Simulation summary

Within r2SCAN+rVV10, LiBBr4 in P-42c is found to have an electron density-of-states effective mass of 1.3 m₀, an effective DOS Nc (T = 300 K) of 3.9e+19 cm^-3, an E_CB2 − E_CB1 of 0.43 eV, a hole effective mass of 2.4 m₀, a mh* (DOS) of 2.1 m₀ and a NV (300 K) of 7.5e+19 cm^-3.

Within DFT (r2SCAN), BiCuNiS3 in P212121, no. 19 (at 300 K) is found to have a cubic anharmonic force as a percentage of the harmonic force at classical thermal displacements of 20, a percentage share of four-phonon interactions in the scattering of heat-conducting phonons of 10 and a tunnelling contribution as a percentage of thermal conductivity of 5.

Within DFT (r2SCAN), VFeGe in C2/m, no. 12 is found to have an average QTAIM atomic volume of V of 10.5 Å^3, an average QTAIM atomic volume of Fe of 12.1 Å^3 and an average QTAIM atomic volume of Ge of 16.2 Å^3.

Electrons in the conduction band of Ag2PdSnF8 in P-1, no. 2 was studied in HSE06 + SOC, where its maximum power factor divided by relaxation time at room temperature equals 12 ×10¹⁰ W/(m K² s), its maximum power factor divided by relaxation time at 600 K equals 16 ×10¹⁰ W/(m K² s) and its maximum power factor divided by relaxation time at 900 K equals 15 ×10¹⁰ W/(m K² s).

a film of Bi(0001) on AlF3(10−10) was studied in r2SCAN+rVV10 (remark: this method failed a lab check: a work of adhesion's change between two substrates), where its interfacial work of separation equals 0.150 J/m², its adhesion energy Wad (capped at twice the metal's surface energy) equals 0.155 J/m² and its wetting angle θ equals 120 deg.

InTiGa2 in P4/mmm, no. 123 was studied in AM05, where its frequency of the lowest Γ-point optical mode (negative values denote imaginary frequencies) equals 111.0 cm-1.

Within r2SCAN+U and HSE06, GaVO3 in P63/mmc, no. 194 is found to have an ion-clamped dielectric constant of 4.20, an ionic dielectric constant ε_ion of 34.3, an index of refraction (n) of 2.05, a birefringence magnitude of 0.093, a sub-gap reflectivity R of 0.119 and an electronic polarizability of 6.40 Å³ per formula unit.

Within DFT (r2SCAN), Sr2Cu7Al12 in P-3, no. 147 is found to have a N(EF) of 0.30 per eV per atom.

the (01-12) VCrAl surface in P3m1, no. 156 was studied in DFT (r2SCAN), where its specific surface energy equals 1.98 J/m².

NaCu5V2S8 in P-42m, no. 111 was studied in DFT (r2SCAN), where its net magnetization equals 0.00 μ_B/atom.

Within DFT (r2SCAN), SrIr4Si2 in P42/mnm, no. 136 is found to have a N(EF) of 0.41 per eV per atom.

Within r2SCAN+rVV10, Ga2Te in P-3m1 (no spin) is found to have a density of 5.45 g/cc, a crystal binding energy relative to isolated atoms of 3.05 eV/atom and a density of states at the Fermi level of 0.143 per eV per atom.